DFT results

ML HfSe2 supported on ZrTe2 | r2SCAN+rVV10 | unrelaxed work of adhesion 0.239 J/m^2 | vertical distance between the monolayer and the surface 3.52 angstrom | contact work function 5.03 eV | vacuum level shift on adding the 2D layer 0.0493 eV
monoclinic MgNa4H6 (Cc, no. 9) | r²SCAN | electron effective mass for density of states calculations 3.7 m0 | effective density of states for electrons at room temperature 1.8e+20 per cm³ | gap to the next-higher conduction band 0.30 eV | hole effective mass 5.8 m0 | valence-band density-of-states effective mass 11 m0 | valence-band effective DOS at room temperature 9.1e+20 per cm³
tetragonal NiTa (P4/nmm, no. 129) | HISS | N(E) within ~0.2 eV of E_F 0.375 states/eV per atom | mean Fermi velocity ⟨v_F⟩ 5.517 10⁵ m/s | Voigt–Reuss–Hill shear modulus 107.5 GPa | Hill-averaged Young's modulus 281.1 GPa | elastic stiffness constant C11 347.0 GPa | elastic stiffness constant C12 199.6 GPa
tetragonal Bi2ZnTi9 (P4/mmm, no. 123) | r²SCAN | occupation n_6p per Bi atom 3.8 | centre of gravity of the occupied Bi 6p states with respect to the Fermi energy -4.06 eV
orthorhombic Pt2MoSi3 (010) (Pmc2_1, no. 26), terminated by Pt over Si | r²SCAN | scalar surface stress ½ Tr f (positive if tensile) 1.0 N/m
PuB2C (R-3m) | SOGGA | enthalpy of formation -0.47 eV/atom
tetragonal Zn7PtCa2 (P-4m2, no. 115) | r²SCAN | real part of the relative permittivity at 633 nm -18 | imaginary dielectric function ε_2(633 nm) 9.4
silicon aluminum oxynitride glass (Si0.83Al0.17O0.658N0.838) | r2SCAN with HSE06's shift (remark: a learned potential made the glass) | theoretical optical band gap (Tauc) 5.099 eV | index of refraction at 633 nm 1.841
La2C2O (C2/c) | r²SCAN | electric field gradient V_zz at O 1.71 ×10²¹ V/m² | O quadrupolar asymmetry parameter η_Q 0.12 | unsigned quadrupole coupling constant (QCC) of O 1.06 MHz | O NQR frequency ν_NQR (highest line) 0.316 MHz
orthorhombic AlCuIrCa2 (Imm2, no. 44) | r²SCAN | bulk modulus B_0 73 GPa
hexagonal Sc5Te3 (P6_3/mcm, no. 193) | r²SCAN | cell volume per atom 22.7 Å³/atom
monoclinic CoCaSrN2 (C2/m, no. 12) | r²SCAN | mean free path above which phonons carry half of the heat at room temperature (Boltzmann transport, r²SCAN) 19.1 nm | relative weight of four-phonon processes in the scattering of heat-conducting phonons at room temperature (r2SCAN Boltzmann transport) 6.8 %